Calculated properties

Q: What does r2SCAN give for CsAgF3 in I4/mcm (temperature: 300 K)?
A: The frequency ω at which the normalized cumulative κL reaches 50% is 52 cm^-1 and the frequency ω at which the normalized cumulative κL reaches 90% is 232 cm^-1.

Task: estimate the r2SCAN result for Ag2ScAlO4 in P-3m1 (at 600 K).
Answer: frequency ω at which the normalized cumulative κL reaches 50% 124 cm^-1 and frequency ω at which the normalized cumulative κL reaches 90% 332 cm^-1

Q: What does r2SCAN+rVV10 give for Cs3LaY2S6 in C2/m (temperature: 300 K)?
A: The frequency ω at which the normalized cumulative κL reaches 50% is 40 cm^-1 and the frequency ω at which the normalized cumulative κL reaches 90% is 123 cm^-1.

Task: estimate the r2SCAN+U result for Mn3O2F4 in P42/mnm (temperature: 600 K).
Answer: frequency ω at which the normalized cumulative κL reaches 50% 83 cm^-1 and frequency ω at which the normalized cumulative κL reaches 90% 208 cm^-1

Task: estimate the r2SCAN result for fluorite CaF2 (temperature: 300 K).
Answer: frequency ω at which the normalized cumulative κL reaches 50% 135 cm^-1 and frequency ω at which the normalized cumulative κL reaches 90% 273 cm^-1

Q: What does r2SCAN give for CaCu2O4 in I41/a (temperature: 300 K)?
A: The frequency ω at which the normalized cumulative κL reaches 50% is 78 cm^-1 and the frequency ω at which the normalized cumulative κL reaches 90% is 173 cm^-1.

Q: What does r2SCAN give for Hf7ZrO16 in P1 (temperature: 300 K)?
A: The frequency ω at which the normalized cumulative κL reaches 50% is 63 cm^-1 and the frequency ω at which the normalized cumulative κL reaches 90% is 202 cm^-1.

Q: What does r2SCAN+rVV10 give for CrTeS4 in P2/m (temperature: 300 K)?
A: The frequency ω at which the normalized cumulative κL reaches 50% is 64 cm^-1 and the frequency ω at which the normalized cumulative κL reaches 90% is 148 cm^-1.

Task: estimate the r2SCAN result for Rb2TiO3 in Cmce (temperature: 300 K).
Answer: frequency ω at which the normalized cumulative κL reaches 50% 44 cm^-1 and frequency ω at which the normalized cumulative κL reaches 90% 325 cm^-1

Q: What does r2SCAN+rVV10 give for Zn2SnTe4 in P-42m (temperature: 300 K)?
A: The frequency ω at which the normalized cumulative κL reaches 50% is 34 cm^-1 and the frequency ω at which the normalized cumulative κL reaches 90% is 64 cm^-1.

Task: estimate the r2SCAN result for ZnGeAsP in I212121 (at 600 K).
Answer: frequency ω at which the normalized cumulative κL reaches 50% 46 cm^-1 and frequency ω at which the normalized cumulative κL reaches 90% 103 cm^-1

Q: What does r2SCAN give for Ba2Zr7O16 in R-3 (temperature: 300 K)?
A: The frequency ω at which the normalized cumulative κL reaches 50% is 62 cm^-1 and the frequency ω at which the normalized cumulative κL reaches 90% is 162 cm^-1.